Computed values

compound; space group; case; functional; remark; result
tetragonal HfTiN₂O; #107; -; LDA+U; doubtful; electron effective mass 0.34 m_e
rhombohedral Co₇H(0001); #166; -; r²SCAN; -; workfunction 4.97 eV
cubic RuCu₂Ag; #216; -; LDA; -; volume per atom 13.1 Å3/atom
trigonal Pb₄Sn₂STe₅; #156; -; HSE06; doubtful: it includes the strain energy of another functional's geometry; enthalpy of formation -0.39 eV atom⁻¹
monoclinic La₂RhGa; #11; -; r²SCAN; -; bulk modulus 55 GPa
orthorhombic Hf₂ZrFeCu₂Al₃; #38; -; r²SCAN; -; "n(Cu 3d) per atom summed over filled states 9.6; band center ε_3d − EF of occupied Cu states -3.65 eV; n(Al 3p) per atom summed over filled states 2.5; band center ε_3p − EF of occupied Al states -3.03 eV"
Ca3ScGa4; P4/mmm; -; r²SCAN; -; "partial DOS of Ca 3d states at EF per eV and Ca atom 0.31; partial DOS of Sc 3d states at EF per eV and Sc atom 0.85; partial DOS of Ga 4s states at EF per eV and Ga atom 0.038; partial DOS of Ga 4p states at EF per eV and Ga atom 0.42"
rhombohedral bismuth scandium oxide (BiScO₃); #161; Hᵢ defect, at the defect's most favorable μ limit; r²SCAN with HSE06 band edges; -; defect formation energy at mid-gap 0.72 eV
monoclinic SrCa₂YS₄(101̄); #10; SrCaS₂ termination above CaYS₂; r²SCAN; -; workfunction 1.51 eV
monoclinic Sn₂Sb₂Te₃Se₂; #8; -; B3LYP; doubtful: the cell and its end members may not have kept one structure; enthalpy of mixing ΔH_mix from the Cm end members Sn₂Sb₂Se₅ and Sn₂Sb₂Te₅ 26.76 meV per atom
orthorhombic Pb₂HfO₆; #60; -; r²SCAN+rVV10; -; volume per atom 13.1 Å3/atom
monoclinic La₂Pd₂Cu₃; #12; -; r²SCAN; -; "elastic stiffness constant C44 36.3 GPa; elastic stiffness constant C55 14.1 GPa; elastic stiffness constant C66 19.1 GPa; elastic stiffness constant C15 -14.1 GPa; elastic stiffness constant C25 -2.5 GPa; elastic stiffness constant C35 -9.6 GPa"